Simulation summary

When BaSnOTe in Pnma, No. 62 (at 300 K) is calculated with r²SCAN+rVV10, the frequency below which heat is carried in 100 nm grains (50%) is 40 cm-1 and the frequency below which heat is carried in 100 nm grains (90%) is 101 cm-1.

When Ti2RuB2 in P4/mbm, No. 127 is calculated with DFT (r2SCAN), the mean Bader charge (Ti) is 1.53 e, the mean Bader charge (Ru) is -0.78 e and the mean Bader charge (B) is -1.15 e.

We ran TM on the CdSn5Se6(010) surface in C2/m, No. 12 (12.5 Å film) and found that its surface ionization energy is 4.62 eV.

We ran DFT (r2SCAN) on MnAl in P4/mmm (+1.5% uniaxial strain along [110]) and found that its volume is 13.5 Å³/atom.

We ran DFT (r2SCAN) on Ca2Ag5Al2 in P4/mmm, No. 123 and found that its lattice constant a is 4.608 Å, its lattice constant c is 8.797 Å, its density is 5.987 g/cm³ and its mean distance to the nearest neighbour is 2.759 Å.

When La incorporated on the Sr sublattice in rock-salt SrS in Fm-3m, No. 225 is calculated with r²SCAN+rVV10 with HSE06 band edges (remark: further charges may be stable), the unpaired electrons (charge +1) is 0.00 and the unpaired electrons (charge 0) is 1.

We ran DFT (r2SCAN) on Sc6IrAu5 in Cmmm, No. 65 and found that its computed band gap with spin-orbit coupling is 0.00 eV.

When In3GaAs2Sb2 in Pmm2, No. 25 (-1.5% biaxial strain in the (001) plane) is calculated with DFT (r2SCAN), the energy relative to the unstrained cell is 3.363 meV/atom and the mean in-plane stress, positive in tension is -1.208 GPa.

When CuV2S4 in F-43m, No. 216 is calculated with DFT (r2SCAN), the volume is 17.0 Å³/atom.

We ran DFT (r2SCAN) on Hf3Ti2In in Cmmm, No. 65 (at 1.5 GPa) (remark: without LO-TO splitting) and found that its top optical phonon is 234 cm-1.

We ran DFT (r2SCAN) on AgBiS2 in R-3m, No. 166 and found that its density is 7.11 g/cm³, its energy above competing phases is 10 meV/atom and its cohesive energy is 3.08 eV/atom. As measured, AgBiS2 (matildite, P-3m1) has a density of 6.9 g/cm³ (measured density).

When Y2InGe in P21/m, No. 11 is calculated with DFT (r2SCAN), the absorption of a small sphere in water (400 to 700 nm) is 14 μm²/μm³ and the absorption of a small sphere in water (700 to 1350 nm) is 8.0 μm²/μm³.